Computed values

Hf8Tl3PbC4 in #25 was studied in r²SCAN, where its net magnetisation equals 0.00 μB per formula unit.

Within optB88-vdW, TaRhCoMn in #119 is found to have a net magnetisation of 0.00 μB per formula unit.